Computed values

Task: estimate the r2SCAN result for Heusler Ir2MnAl (space group Fm-3m).
Answer: ΔEf -0.75 eV atom⁻¹